When Ca2NiRhSb2 (Ibam, no. 72) is calculated with r²SCAN, the mean Bader basin volume (Ca) is 14.7 Å³, the mean Bader basin volume (Ni) is 15.1 Å³, the mean Bader basin volume (Rh) is 20.6 Å³ and the mean Bader basin volume (Sb) is 34.8 Å³.

When Mg3Zn3Al8 (Immm) is calculated with r²SCAN (remark: metallic, and in good metals electrons carry most of the heat), the bulk over shear modulus is 2.93, the longitudinal sound speed is 5.47 km/s, the transverse sound speed is 2.65 km/s, the mean sound speed is 2.98 km/s, the Debye temperature is 341 K and the minimum lattice thermal conductivity is 0.89 W/(m K).

We ran HSE06 (with r²SCAN's spin-orbit coupling added) on Cd3Te2S (P3m1, no. 156) (gap: HSE06, wavelength: 589, thickness: 500) and found that its theoretical band gap with spin-orbit coupling is 0.74 eV and its theoretical excess of the least direct gap over the band gap with spin-orbit coupling is 0.00 eV.

We ran r²SCAN on Ca2PdPt3Al4 (P-4m2) and found that its colour CIELAB (L*) is 85, its colour CIELAB (a*) is 2, its colour CIELAB (b*) is 6 and its colour CIELAB (C*) is 6.

We ran G0W0 with spin-orbit coupling on AgZnInTe3 (Cm) and found that its theoretical band gap is 0.92 eV.

In experiments on Ag3Sn (Cu3Ti type (oP8), Pmmn), the resistivity is 12.5 μΩ cm. We ran PBEsol+SOC on Ag3Sn (Imm2) and found that its resistivity at 300 K (a) is 7.7 μΩ cm, its resistivity at 300 K (b) is 8.1 μΩ cm and its resistivity at 300 K (c) is 7.5 μΩ cm.

When Cu2HgSnSeS3 (Cm) is calculated with HSE, the theoretical band gap is 0.62 eV.

When FeCoSe (P-3m1, no. 164) is calculated with SOGGA, the theoretical band gap is 0.00 eV.

We ran GGA-PBEsol on Nb7C2N5 (Immm) (+2% biaxial strain in the (010) plane) and found that its density of states within about 0.4 eV of the Fermi level is 0.429 states/eV per atom, its energy relative to the unstrained cell is 16.48 meV/atom and its mean in-plane stress, positive in tension is 12.07 GPa.

Measurements on GeSb4Te7 (amorphous) find an optical gap of 0.5 eV (film, optical transmission). We ran HISS+SOC on an Y-on-Sb substitution (YSb) (site 1 of 2) in hexagonal GeSb4Te7 (site fraction 1/12) and found that its theoretical widest gap near the Fermi level is 0.309 eV and its theoretical gap between filled and empty levels is 0.309 eV.

When Ba5Cu2In (I4/mcm, no. 140) is calculated with r²SCAN, the interband ε2 (3 eV) is 5.0 and the interband ε2 (5 eV) is 3.1.

When electrons in the conduction band of MgHgS2 (P-4m2, no. 115) is calculated with HSE06+SOC, the Seebeck coefficient at 900 K (doping 1e+18 per cm³) is -432 μV/K, the Seebeck coefficient at 900 K (doping 1e+19 per cm³) is -240 μV/K and the Seebeck coefficient at 900 K (doping 1e+20 per cm³) is -89 μV/K.